Computed values

Compound & Symmetry & Method & Result \\
\hline
NaBrF4 & I4/mcm & the Bethe-Salpeter equation (on r2SCAN's bands) & binding energy of the lowest singlet exciton by the Bethe-Salpeter equation 3.324 eV; height of the lowest singlet exciton above the lowest triplet 858.2 meV; separation of the lowest singlet from the first that isn't dark 2230 meV; height of the first bright exciton above the lowest singlet 2241 meV \\
Sr2RuC18H18Br6 & P-1 & the Bethe-Salpeter equation (on r2SCAN's bands) & binding energy of the lowest singlet exciton by the Bethe-Salpeter equation 1.990 eV; height of the lowest singlet exciton above the lowest triplet 481.6 meV; separation of the lowest singlet from the first that isn't dark 1847 meV \\